r2SCAN+U predicts that barium cerium cobalt oxide (Ba2CeCo2O6) in #12 has a unit cell volume (Z = 2) of 361.9 Å³. DFT-LDA predicts that niobium iron arsenide (NbFeAs) in #216 has a unit cell volume of 175.4 Å³ and a number of atoms in the cell of 12. DFT (PBE) predicts that lithium bismuth niobium oxide (Li2BiNbO6) in #148 has a unit cell volume (hexagonal axes, 30 atoms) of 347.1 Å³ and a volume per atom of 11.57 Å³. SCAN+rVV10 predicts that niobium telluride (Nb2Te) in #129 has a cell volume V of 128.4 Å³ and a number of atoms in the cell of 6. PET-OMat-S (machine-learned potential) gives Ga6AlAs7 in I-4m2 a conventional cell volume (Z = 2) of 665.9 Å³ and a volume per atom of 23.78 Å³. DFT (PBE) predicts that PtCoO2 in R-3m has a unit cell volume (hexagonal axes, Z = 3) of 126.2 Å³. DFT (r2SCAN) gives hafnium zirconium nitride (HfZr3N4) in #166 a volume of the conventional unit cell (hexagonal axes) of 286.6 Å³ and a number of formula units Z of 3. DFT (PBEsol) gives strontium lead sulfide (Sr4PbS5) in #87 a unit cell volume of 530.3 Å³, a number of formula units Z of 2 and a volume per atom of 26.52 Å³. PET-OMat-S (machine-learned potential) gives Pd5B in I4/mmm a cell volume (Z = 2) of 171.7 Å³. PET-OMAD-S (machine-learned potential) predicts that rock-salt YN in Fm-3m has a volume of the unit cell of 114.4 Å³ and a number of atoms in the cell of 8. PET-MAD-S 1.6 (machine-learned potential) gives In2Ga2BNP4 in Cm a cell volume (Z = 2) of 364.1 Å³ and a volume per atom of 18.20 Å³. DFT (PBEsol) gives CuPS3 in P1 a cell volume (10 atoms) of 204.5 Å³ and a volume per atom of 20.45 Å³. DFT (r2SCAN) predicts that Al4Se3TeZr4 in #107 has a cell volume V of 513.1 Å³ and a number of atoms in the cell of 24. WC gives O6PbSe2 in #14 a unit cell volume (18 atoms) of 294.5 Å³ and a volume per atom of 16.36 Å³. DFT (r2SCAN) gives Ba2Ru2ZnSb4 in Pm a volume of the conventional unit cell (Z = 8) of 1964 Å³. DFT-LDA predicts that the Ti-Nb compound TiNb3 in #225 has a unit cell volume (16 atoms) of 267.1 Å³. DFT (PBEsol) predicts that the Li-Ba-Mg compound LiBa3Mg in #63 has a unit cell volume (20 atoms) of 876.4 Å³. DFT (r2SCAN) gives Pb4S3Se2Sn in #44 a cell volume V of 547.8 Å³ and a number of atoms in the cell of 20. vdW-DF-cx gives AsCV2 MAX phase a unit-cell volume of 92.80 Å³ and a number of formula units Z of 2. DFT (PBEsol) gives tin antimonide (SnSb3) in #25 (remark: doubtful: it relaxed to a cell whose proportions differ from the given one's by over 8%) a unit cell volume of 114.0 Å³, a number of formula units Z of 1 and a volume per atom of 28.50 Å³. HSEsol gives MgSb2Si in #122 a conventional cell volume (16 atoms) of 470.6 Å³. DFT (PBEsol) predicts that MoO3 in Pnna has a unit cell volume of 219.8 Å³, a number of formula units Z of 4 and a volume per atom of 13.74 Å³. r2SCAN+rVV10 gives nickel bismuthide in #72 a unit cell volume (Z = 16) of 705.9 Å³. DFT (r2SCAN) gives calcium aluminum bismuth oxide (Ca2AlBiO6) in #146 a unit cell volume (hexagonal axes) of 382.9 Å³ and a number of atoms in the cell of 30. r2SCAN+rVV10 predicts that thallium samarium sulfide (TlSmS2) in #166 has a conventional cell volume (hexagonal axes, 12 atoms) of 322.1 Å³. optB88-vdW predicts that PbS4SiZn in #160 has a cell volume (hexagonal axes, 21 atoms) of 495.3 Å³. PET-MAD-S 1.6 (machine-learned potential) predicts that AsIn4N2P in #39 has a cell volume (Z = 4) of 657.2 Å³. DFT (r2SCAN) predicts that hafnium zirconium titanium nitride (HfZrTiN3) in #156 has a conventional cell volume (6 atoms) of 66.43 Å³ and a volume per atom of 11.07 Å³. PET-OMat-S (machine-learned potential) predicts that Al2Ga2Se3Te3 in #1 has a conventional cell volume of 292.3 Å³, a number of formula units Z of 1 and a volume per atom of 29.23 Å³. DFT (r2SCAN) predicts that KNaNpO3 in C2/m has a volume of the unit cell of 382.6 Å³, a number of formula units Z of 4 and a volume per atom of 15.94 Å³. r2SCAN+D3(BJ) predicts that the Y-Ti-Pt compound YTiPt in #189 has a conventional cell volume of 182.3 Å³ and a number of atoms in the cell of 9. DFT (r2SCAN) gives magnesium scandium nitride (Mg2Sc6N) in #225 a unit cell volume (36 atoms) of 762.6 Å³.